First-principles data

Q: What does r²SCAN give for ScIr4ZnGa2 (space group P4/mmm)?
A: The volume-specific absorption cross-section σ_abs/V of a small sphere in H₂O (400–700 nm) is 11 μm²/μm³ and the volume-specific absorption cross-section σ_abs/V of a small sphere in H₂O (700–1350 nm) is 6.8 μm²/μm³.

Q: What does r²SCAN give for tetragonal BaAg4Au8 (space group #139)?
A: The volume-specific absorption cross-section σ_abs/V of a small sphere in H₂O (400–700 nm) is 29 μm²/μm³ and the volume-specific absorption cross-section σ_abs/V of a small sphere in H₂O (700–1350 nm) is 3.8 μm²/μm³.

Q: What does r²SCAN give for tetragonal CaCoZnP (space group #129)?
A: The volume-specific absorption cross-section σ_abs/V of a small sphere in H₂O (400–700 nm) is 24 μm²/μm³ and the volume-specific absorption cross-section σ_abs/V of a small sphere in H₂O (700–1350 nm) is 5.3 μm²/μm³.

Task: estimate the r²SCAN result for Y2CuZn5 (space group Cmcm).
Answer: volume-specific absorption cross-section σ_abs/V of a small sphere in H₂O (400–700 nm) 26 μm²/μm³ and volume-specific absorption cross-section σ_abs/V of a small sphere in H₂O (700–1350 nm) 3.5 μm²/μm³

Task: estimate the r²SCAN result for orthorhombic Sc6Ni5 (space group #71).
Answer: volume-specific absorption cross-section σ_abs/V of a small sphere in H₂O (400–700 nm) 20 μm²/μm³ and volume-specific absorption cross-section σ_abs/V of a small sphere in H₂O (700–1350 nm) 8.2 μm²/μm³

Q: What does r²SCAN give for rhombohedral La2Pt6CuB (space group #166)?
A: The volume-specific absorption cross-section σ_abs/V of a small sphere in H₂O (400–700 nm) is 16 μm²/μm³ and the volume-specific absorption cross-section σ_abs/V of a small sphere in H₂O (700–1350 nm) is 4.8 μm²/μm³.

Task: estimate the r²SCAN result for cubic CuZn7 (space group #225).
Answer: volume-specific absorption cross-section σ_abs/V of a small sphere in H₂O (400–700 nm) 7.1 μm²/μm³ and volume-specific absorption cross-section σ_abs/V of a small sphere in H₂O (700–1350 nm) 1.1 μm²/μm³

Q: What does r²SCAN give for hexagonal HfCuGe (space group #194)?
A: The volume-specific absorption cross-section σ_abs/V of a small sphere in H₂O (400–700 nm) is 14 μm²/μm³ and the volume-specific absorption cross-section σ_abs/V of a small sphere in H₂O (700–1350 nm) is 4.5 μm²/μm³.

Q: What does r²SCAN give for rhombohedral Sr3N2 (space group #148)?
A: The volume-specific absorption cross-section σ_abs/V of a small sphere in H₂O (400–700 nm) is 14 μm²/μm³ and the volume-specific absorption cross-section σ_abs/V of a small sphere in H₂O (700–1350 nm) is 3.4 μm²/μm³.

Q: What does r²SCAN give for rhombohedral Ce2Ni5Zn2 (space group #166)?
A: The volume-specific absorption cross-section σ_abs/V of a small sphere in H₂O (400–700 nm) is 14 μm²/μm³ and the volume-specific absorption cross-section σ_abs/V of a small sphere in H₂O (700–1350 nm) is 3.7 μm²/μm³.

Q: What does r²SCAN give for BaRhIn4 (space group Cmcm)?
A: The volume-specific absorption cross-section σ_abs/V of a small sphere in H₂O (400–700 nm) is 22 μm²/μm³ and the volume-specific absorption cross-section σ_abs/V of a small sphere in H₂O (700–1350 nm) is 4.2 μm²/μm³.

Q: What does r²SCAN give for tetragonal Ti3NbRh2 (space group #123)?
A: The volume-specific absorption cross-section σ_abs/V of a small sphere in H₂O (400–700 nm) is 12 μm²/μm³ and the volume-specific absorption cross-section σ_abs/V of a small sphere in H₂O (700–1350 nm) is 3.9 μm²/μm³.

Q: What does r²SCAN give for orthorhombic Zn2InGa (space group #63)?
A: The volume-specific absorption cross-section σ_abs/V of a small sphere in H₂O (400–700 nm) is 4.2 μm²/μm³ and the volume-specific absorption cross-section σ_abs/V of a small sphere in H₂O (700–1350 nm) is 1.4 μm²/μm³.

Task: estimate the r2SCAN+rVV10 result for tetragonal La3AsP2 (space group #139).
Answer: volume-specific absorption cross-section σ_abs/V of a small sphere in H₂O (400–700 nm) 10 μm²/μm³ and volume-specific absorption cross-section σ_abs/V of a small sphere in H₂O (700–1350 nm) 4.7 μm²/μm³

Task: estimate the r²SCAN result for tetragonal TbPt2Ge2 (space group #129).
Answer: volume-specific absorption cross-section σ_abs/V of a small sphere in H₂O (400–700 nm) 21 μm²/μm³ and volume-specific absorption cross-section σ_abs/V of a small sphere in H₂O (700–1350 nm) 6.5 μm²/μm³

Q: What does r²SCAN give for YHgIn2 (space group P4/mmm)?
A: The volume-specific absorption cross-section σ_abs/V of a small sphere in H₂O (400–700 nm) is 15 μm²/μm³ and the volume-specific absorption cross-section σ_abs/V of a small sphere in H₂O (700–1350 nm) is 2.5 μm²/μm³.